Computed values

Crystal	Symmetry	System	Method	Remark	Result
Tl2SeBr4Cl2	I4/mmm, No. 139	-	r2SCAN+rVV10	-	electron mass m* in the basal (ab) plane 0.37 m_e; electron m* (∥ c) 0.57 m_e
Ce2Ge3O9	P-1, No. 2	-	HSE06	-	magnitude of the largest Ce magnetic moment within atomic spheres 0.94 Bohr magnetons
wollastonite-1A (CaSiO3)	-	missing silicon atom, 2i site, fractional coordinates 0.23, 0.55, 0.32, growth regime where this defect forms most readily	r2SCAN with HSE06 band edges	further charges may be stable	E_form at the VBM (q = -4) 21.39 eV
CrV	Pm-3m, No. 221	(310)-oriented surface, nonmagnetic calculation	PBEsol	-	γ_surf 3.52 J/m^2